DFT results

## γ-tantalum oxynitride, neutral Ta-site vacancy (VTa), under Ta-rich conditions, 4i site with fractional coordinates 0.19, 0, 0.8
r²SCAN results
defect formation enthalpy ΔHf: 9.63 eV

## Mo3 S8 W1 in P-6m2, hexagonal, neutral S-site vacancy (VS), sulfur-rich environment, 2h position, fractional coordinates 1/3, 2/3, 0.44
r²SCAN+rVV10 results
defect formation enthalpy ΔHf: 3.11 eV

## Al1 Pt5 Si1 in P4/mmm, tetragonal, neutral Pt-site vacancy (VPt) (12-fold site), 28-atom supercell, elemental reference states
r²SCAN results
remark: doubtful
defect formation enthalpy ΔHf: 1.08 eV

## Ba1 Cu2 P4 in Fddd, orthorhombic, neutral Cu-site vacancy (VCu), copper chemical potential at its upper limit
r²SCAN results
defect formation enthalpy ΔHf: 0.68 eV

## Cu1 Nb1 Te2 in P2_1/m, monoclinic, neutral Cu-site vacancy (VCu), copper chemical potential at its upper limit
r²SCAN results
defect formation enthalpy ΔHf: 0.01 eV

## Bi1 Pt9 Sn2 in P4/mmm, tetragonal, neutral Sn-on-Pt antisite defect (SnPt) (site 3 of 4), 24-atom supercell, elemental reference states
GGA-PBEsol results
defect formation enthalpy ΔHf: 1.80 eV

## As3 Mg1 Rh6 Si1 in P-6m2, hexagonal, neutral Si-on-As antisite defect (SiAs), 33-atom supercell, elemental reference states
PET-MAD-S 1.6 (machine-learned potential) results
defect formation enthalpy ΔHf: -0.57 eV

## RbBC4N4 in I41/a, neutral Rb vacancy, 40-atom cell, from the pure elements
r²SCAN results
defect formation enthalpy ΔHf: 7.72 eV

## SnZnSe2 in P63mc, neutral Se vacancy (next to 3 Sn), 32-atom cell, from the pure elements
r²SCAN+D3(BJ)+SOC results
remark: doubtful: it includes the strain energy of another functional's geometry
defect formation enthalpy ΔHf: 1.81 eV

## Hg2Zn2S3Se in Pm, neutral Zn vacancy (next to 3 S and 1 Se), 32-atom cell, from the pure elements
GGA-PBEsol results
defect formation enthalpy ΔHf: 3.18 eV

## Mg2P2Se6 in R-3, neutral Se vacancy, Se-rich
r²SCAN+rVV10 results
defect formation enthalpy ΔHf: 1.31 eV

## Al1 Ga1 Sb2 in P-4m2, tetragonal, neutral Al-site vacancy (VAl), aluminum chemical potential at its upper limit
r²SCAN+rVV10 results
defect formation enthalpy ΔHf: 2.75 eV